strontium gold aluminum antimonide (Sr2Au3Al4Sb) (P-4m2)
functional: r²SCAN
energy above hull: 127 meV/atom
cohesive energy: 3.69 eV/atom
states at Fermi level: 0.40 per eV per atom
unenhanced Sommerfeld coefficient: 9.5 mJ/(mol K²)
density: 7.47 g/cm³
formation energy with spin-orbit coupling: -0.639 eV/atom

tungsten vanadium selenide (W3VSe8) (P-6m2), (10-10)-plane biaxial strain: +1.6%
functional: PBEsol+DMFT
electronic heat capacity coefficient γ: 15.47 mJ/(mol K²)

intermetallic HfZrCoNi (Amm2)
functional: PBEsol+DMFT
electronic heat capacity coefficient γ: 8.308 mJ/(mol K²)

Ba6BiSe2At3 (C2/m)
functional: r2SCAN+rVV10
energy above hull: 0.0 meV/atom
states at Fermi level: 0.44 per eV per atom
unenhanced Sommerfeld coefficient: 12.5 mJ/(mol K²)
density: 5.97 g/cm³
formation energy with spin-orbit coupling: -1.709 eV/atom

EuNiGeH2 (P63/mmc)
functional: r²SCAN
energy above hull: 9 meV/atom
cohesive energy: 3.63 eV/atom
states at Fermi level: 0.59 per eV per atom
unenhanced Sommerfeld coefficient: 6.90 mJ/(mol K²)
density: 7.47 g/cm³

barium yttrium zinc oxide (BaY2ZnO5) (Pnma)
functional: r²SCAN
vibrational entropy (50 K): 15.3 J/(mol K)
vibrational entropy (100 K): 55.8 J/(mol K)
vibrational entropy (200 K): 142.2 J/(mol K)
vibrational entropy (298 K): 211.5 J/(mol K)
vibrational entropy (600 K): 354.6 J/(mol K)
vibrational entropy (1000 K): 465.3 J/(mol K)

intermetallic FeCo4Al5 (P4/mmm)
functional: r²SCAN
energy above hull: 7 meV/atom
cohesive energy: 4.62 eV/atom
states at Fermi level: 0.20 per eV per atom
unenhanced Sommerfeld coefficient: 4.8 mJ/(mol K²)
density: 6.10 g/cm³

Gd3FeAlS7 (P63)
functional: r²SCAN
vibrational entropy (50 K): 41 J/(mol K)
vibrational entropy (100 K): 122 J/(mol K)
vibrational entropy (200 K): 266 J/(mol K)
vibrational entropy (298 K): 371 J/(mol K)
vibrational entropy (600 K): 569 J/(mol K)
vibrational entropy (1000 K): 719 J/(mol K)

Sc2C3N6 (C2/m)
functional: PET-OMAD-S (machine-learned potential)
lowest optical phonon at the zone centre (negative if imaginary): 157.1 cm⁻¹
mean linear thermal expansion coefficient at 300 K: 10.81 10⁻⁶/K
mean Grüneisen parameter at 300 K: 1.361
heat capacity at constant pressure at 300 K: 179.1 J/(mol K)
entropy at 298.15 K: 160.8 J/(mol K)

intermetallic CaPd2In5 (Immm)
functional: r²SCAN
energy above hull: 66 meV/atom
cohesive energy: 3.29 eV/atom
states at Fermi level: 0.31 per eV per atom
unenhanced Sommerfeld coefficient: 5.76 mJ/(mol K²)
density: 7.49 g/cm³

iridium nickel silicide (IrNiSi) (P4/nmm)
functional: PBEsol+DMFT
electronic heat capacity coefficient γ: 7.260 mJ/(mol K²)

V2RhAl2 (I4/mmm)
functional: r²SCAN
cohesive energy: 4.99 eV/atom
states at Fermi level: 0.51 per eV per atom
unenhanced Sommerfeld coefficient: 6.00 mJ/(mol K²)
density: 6.27 g/cm³

ordered CuIn0.5Ga0.5O2 (P2/m)
functional: r²SCAN
mean linear thermal expansion coefficient at 300 K: 5.144 10⁻⁶/K
mean Grüneisen parameter at 300 K: 0.854
heat capacity at constant pressure at 300 K: 79.04 J/(mol K)
entropy at 298.15 K: 89.72 J/(mol K)

Y2Ni4GeSb3 (P-4m2)
functional: r²SCAN
energy above hull: 63 meV/atom
cohesive energy: 4.48 eV/atom
states at Fermi level: 0.45 per eV per atom
unenhanced Sommerfeld coefficient: 10.7 mJ/(mol K²)
density: 7.74 g/cm³
formation energy with spin-orbit coupling: -0.643 eV/atom

intermetallic LaFeCuAl5 (Imm2)
functional: r²SCAN
energy above hull: 49 meV/atom
cohesive energy: 4.17 eV/atom
states at Fermi level: 0.27 per eV per atom
unenhanced Sommerfeld coefficient: 5.04 mJ/(mol K²)
density: 4.66 g/cm³

La3SbN (P4/mbm)
functional: r2SCAN+rVV10
energy above hull: 32 meV/atom
cohesive energy: 5.32 eV/atom
states at Fermi level: 0.66 per eV per atom
unenhanced Sommerfeld coefficient: 7.80 mJ/(mol K²)
density: 7.09 g/cm³
formation energy with spin-orbit coupling: -1.266 eV/atom

intermetallic NbSn2 (P6422)
functional: PBEsol+DMFT
electronic heat capacity coefficient γ: 6.093 mJ/(mol K²)

intermetallic Ru3Co4Ga (P4/mmm)
functional: PBEsol+DMFT
electronic heat capacity coefficient γ: 42.592 mJ/(mol K²)

molybdenum nickel phosphide (Mo2Ni6P3) (Pmmn)
functional: r²SCAN
energy above hull: 0.0 meV/atom
cohesive energy: 4.97 eV/atom
states at Fermi level: 0.62 per eV per atom
unenhanced Sommerfeld coefficient: 16.1 mJ/(mol K²)
density: 8.36 g/cm³
experiment: Mo2Ni6P3 (orthorhombic): density 7.63 g/cm³ (directly measured density)

intermetallic Nb6Re (R-3)
functional: PBEsol+DMFT
electronic heat capacity coefficient γ: 16.716 mJ/(mol K²)

Sn6AsTe3Se2 (C2/m)
functional: r2SCAN+rVV10
energy above hull: 35 meV/atom
cohesive energy: 3.35 eV/atom
states at Fermi level: 0.32 per eV per atom
unenhanced Sommerfeld coefficient: 9.0 mJ/(mol K²)
density: 6.48 g/cm³
formation energy with spin-orbit coupling: -0.272 eV/atom

hafnium molybdenum carbide (HfMoC) (Fmmm)
functional: PBEsol+DMFT
electronic heat capacity coefficient γ: 3.804 mJ/(mol K²)

nickel gallium antimonide (Ni6GaSb) (P4/mmm)
functional: r²SCAN
energy above hull: 6 meV/atom
cohesive energy: 4.36 eV/atom
states at Fermi level: 0.61 per eV per atom
unenhanced Sommerfeld coefficient: 11.52 mJ/(mol K²)
density: 9.57 g/cm³
formation energy with spin-orbit coupling: -0.196 eV/atom

intermetallic Sc3Ir2Zn3 (P-62m)
functional: r²SCAN
energy above hull: 121 meV/atom
cohesive energy: 4.46 eV/atom
states at Fermi level: 0.78 per eV per atom
unenhanced Sommerfeld coefficient: 14.64 mJ/(mol K²)
density: 8.37 g/cm³
formation energy with spin-orbit coupling: -0.607 eV/atom